Li2PdPt [P-6m2, No. 187] by r²SCAN → magnetic moment per formula unit 0.00 μB
FeSbS2Te2 [P-6m2] by LDA (remark: another spin order may be lower) → magnetic moment per formula unit 1.47 μB
IrPt [P4/nmm, No. 129] by r²SCAN → magnetic moment per formula unit 0.00 μB
Cd3TeSeS [P3m1, No. 156] by r²SCAN+rVV10 → magnetic moment per formula unit 0.00 μB
sidorenkite (Na3MnCPO7) by HSE06 (remark: other calculations of this phase find no net moment) → magnetic moment per formula unit 5.00 μB
WMo3N4 [Cmc2_1, No. 36] by r²SCAN → magnetic moment per formula unit 0.00 μB
CdAlSbTe [P3m1, No. 156] by r²SCAN → magnetic moment per formula unit 0.00 μB
PdAu3Be4 [R3] by r²SCAN → magnetic moment per formula unit 0.00 μB
TiReC2 [P63/mmc] by r²SCAN → magnetic moment per formula unit 0.00 μB
Sc4NiRh3 [P4/mmm] by r²SCAN → magnetic moment per formula unit 0.00 μB
BeB4 [Pnma, No. 62] by r²SCAN → magnetic moment per formula unit 0.00 μB
K2HfBr6 [P2_1/c, No. 14] by r²SCAN → magnetic moment per formula unit 0.00 μB
VOs [Pm-3m, No. 221] by r²SCAN → magnetic moment per formula unit 0.7 μB
K3ScBr6 [R-3] by r²SCAN+rVV10 → magnetic moment per formula unit 0.00 μB
NaWBr6 [C2/c] by r²SCAN+U+rVV10 → magnetic moment per formula unit 0.00 μB
RhHf7(P2O7)8 [P1, No. 1] by r²SCAN0 (remark: the magnetic order is undecided) → magnetic moment per formula unit 1.00 μB